When NiZn2Si2 (space group C2/m) is calculated with r2SCAN, the ρλ figure of merit along the worst transport axis is 24.6 ×10⁻¹⁶ Ω m². We ran r2SCAN on AlIn4Mg2Sr (space group R-3m) and found that its ρλ figure of merit along the worst transport axis is 42.3 ×10⁻¹⁶ Ω m². We ran r2SCAN on GaZrY (space group P4/nmm) and found that its ρλ figure of merit along the worst transport axis is 29.5 ×10⁻¹⁶ Ω m² and its current spin polarization is 26 %. When YPd3P2 (space group C2/m) is calculated with r2SCAN, the ρλ figure of merit along the worst transport axis is 45.4 ×10⁻¹⁶ Ω m².